Simulation summary

| formula | symmetry | theory | result |
|---|---|---|---|
| Pt3La2Ge4Si | P-4m2 | r2SCAN | lanthanum 5d occupation number per atom 2.2; normalized first moment of the occupied La 5d projected density of states about E_F -2.91 eV; lanthanum 4f occupation number per atom 0.2; normalized first moment of the occupied La 4f projected density of states about E_F -2.06 eV; platinum 5d occupation number per atom 8.9; normalized first moment of the occupied Pt 5d projected density of states about E_F -4.01 eV |
| SnSc3K3Se8 | R-3m | r2SCAN+rVV10 | potassium 3p occupation number per atom 6.0; occupied K 3p band center relative to the valence band maximum -13.51 eV; scandium 3d occupation number per atom 1.6; tin 5s occupation number per atom 1.2; occupied Sn 5s band center relative to the valence band maximum -7.40 eV; tin 5p occupation number per atom 2.0 |
| SnZn2Ag5 | Immm | r2SCAN | silver 4d occupation number per atom 9.9; normalized first moment of the occupied Ag 4d projected density of states about E_F -5.07 eV; zinc 3d occupation number per atom 10; normalized first moment of the occupied Zn 3d projected density of states about E_F -7.78 eV; tin 5s occupation number per atom 1.7; normalized first moment of the occupied Sn 5s projected density of states about E_F -7.05 eV |
| Tl2Mn(H2P2O7)2·2H2O | P-1 | r2SCAN+U | thallium 6s occupation number per atom 2.0; occupied Tl 6s band center relative to the valence band maximum -3.31 eV; thallium 6p occupation number per atom 0.4; occupied Tl 6p band center relative to the valence band maximum -4.28 eV; manganese 3d occupation number per atom 5.2; occupied Mn 3d band center relative to the valence band maximum -1.75 eV |
| CuRhZrSc | F-43m | r2SCAN | scandium 3d occupation number per atom 1.8; normalized first moment of the occupied Sc 3d projected density of states about E_F -2.39 eV; zirconium 4d occupation number per atom 3.1; normalized first moment of the occupied Zr 4d projected density of states about E_F -2.45 eV; rhodium 4d occupation number per atom 8.3; normalized first moment of the occupied Rh 4d projected density of states about E_F -3.03 eV |
| LaKTe4 | P4/nbm | r2SCAN+rVV10 | potassium 3p occupation number per atom 6.0; occupied K 3p band center relative to the valence band maximum -14.33 eV; lanthanum 5d occupation number per atom 1.9; lanthanum 4f occupation number per atom 0.2; occupied La 4f band center relative to the valence band maximum -1.63 eV; tellurium 5s occupation number per atom 1.8 |
| Zn3Pt2Ni2 | C2/m | r2SCAN | nickel 3d occupation number per atom 9.0; normalized first moment of the occupied Ni 3d projected density of states about E_F -1.53 eV; platinum 5d occupation number per atom 9.3; normalized first moment of the occupied Pt 5d projected density of states about E_F -3.55 eV; zinc 3d occupation number per atom 10; normalized first moment of the occupied Zn 3d projected density of states about E_F -7.50 eV |
| RbFrSe2 | P-62m | r2SCAN+rVV10 | rubidium 4p occupation number per atom 6.0; occupied Rb 4p band center relative to the valence band maximum -11.03 eV; selenium 4p occupation number per atom 4.8; occupied Se 4p band center relative to the valence band maximum -1.64 eV |
| Rh3Mn2Ti | P4/mmm | r2SCAN | titanium 3d occupation number per atom 2.7; normalized first moment of the occupied Ti 3d projected density of states about E_F -2.82 eV; manganese 3d occupation number per atom 5.5; normalized first moment of the occupied Mn 3d projected density of states about E_F -2.65 eV; rhodium 4d occupation number per atom 8.4; normalized first moment of the occupied Rh 4d projected density of states about E_F -2.83 eV |
| K2UBrCl6 | P1 | r2SCAN+U | potassium 3p occupation number per atom 6.0; occupied K 3p band center relative to the valence band maximum -12.60 eV; uranium 6d occupation number per atom 2.5; uranium 5f occupation number per atom 2.6; occupied U 5f band center relative to the valence band maximum -2.24 eV; bromine 4p occupation number per atom 5.8 |
| C5H4N2O3S2 | P-1 | r2SCAN+rVV10 | nitrogen 2p occupation number per atom 4.1; occupied N 2p band center relative to the valence band maximum -5.62 eV; sulfur 3p occupation number per atom 3.8; occupied S 3p band center relative to the valence band maximum -3.65 eV |
| RuCoScGe | F-43m | r2SCAN | germanium 4s occupation number per atom 1.3; normalized first moment of the occupied Ge 4s projected density of states about E_F -10.08 eV; germanium 4p occupation number per atom 3.0; normalized first moment of the occupied Ge 4p projected density of states about E_F -4.48 eV |
| SnRu4Sc3 | R-3m | r2SCAN | tin 5p occupation number per atom 2.7; normalized first moment of the occupied Sn 5p projected density of states about E_F -3.68 eV |
| Rh5TiZr2 | Pbam | r2SCAN | zirconium 4d occupation number per atom 2.9; normalized first moment of the occupied Zr 4d projected density of states about E_F -3.08 eV; titanium 3d occupation number per atom 2.6; normalized first moment of the occupied Ti 3d projected density of states about E_F -2.68 eV; rhodium 4d occupation number per atom 8.3; normalized first moment of the occupied Rh 4d projected density of states about E_F -2.81 eV |
| ScZnKS3 | Cmcm | r2SCAN | potassium 3p occupation number per atom 6.0; occupied K 3p band center relative to the valence band maximum -13.16 eV; zinc 3d occupation number per atom 10; occupied Zn 3d band center relative to the valence band maximum -6.30 eV; scandium 3d occupation number per atom 1.6; sulfur 3p occupation number per atom 5.0 |
| Bi3PbIn4 | I4/mcm | r2SCAN+rVV10 | bismuth 6s occupation number per atom 1.8; normalized first moment of the occupied Bi 6s projected density of states about E_F -10.62 eV; bismuth 6p occupation number per atom 3.2; normalized first moment of the occupied Bi 6p projected density of states about E_F -2.53 eV |